Pd<sub>5</sub>InAs [P4/mmm]
functional: PET-MAD-S 1.6 (machine-learned potential)
cell volume (Z = 1): 112.9 Å³
volume per atom: 16.12 Å³

Mg<sub>2</sub>Ge<sub>3</sub>O<sub>8</sub> [P6<sub>3</sub>mc]
functional: DFT (PBE)
volume of the conventional unit cell: 277.6 Å³
number of atoms in the cell: 26

Ba<sub>2</sub>MgB<sub>2</sub>O<sub>6</sub> [R-3m]
functional: vdW-DF-cx
unit-cell volume (hexagonal axes): 408.6 Å³
number of atoms in the cell: 33
volume per atom: 12.38 Å³

TiFeP [P-62m]
functional: DFT (PBEsol)
volume of the conventional unit cell: 107.6 Å³
number of formula units Z: 3

Al₂Zn₂K [I4/mmm]
functional: DFT-LDA
cell volume (Z = 2): 206.1 Å³
volume per atom: 20.61 Å³

AlCu [P4/nmm]
functional: PET-OMAD-S (machine-learned potential)
unit-cell volume (Z = 2): 53.27 Å³

Sc<sub>3</sub>Ru<sub>2</sub>Si [P4/mmm]
functional: r2SCAN meta-GGA
unit cell volume: 100.1 Å³
number of atoms in the cell: 6

Nb<sub>5</sub>W<sub>4</sub> [P-3m1]
functional: PET-OMat-S (machine-learned potential)
unit-cell volume: 155.2 Å³
number of atoms in the cell: 9

rock-salt LaSb
functional: revPBE
unit-cell volume: 287.5 Å³
number of formula units Z: 4

Pd
functional: SevenNet-l3i5 (machine-learned potential)
unit cell volume: 61.85 Å³
number of atoms in the cell: 4

In<sub>2</sub>SeMoO<sub>8</sub> [Cmmm]
functional: HSE06 hybrid DFT
cell volume V: 285.4 Å³
number of atoms in the cell: 24

Sr<sub>2</sub>AuSb [Fm-3m]
functional: r2SCAN meta-GGA
cell volume: 490.7 Å³
number of formula units Z: 4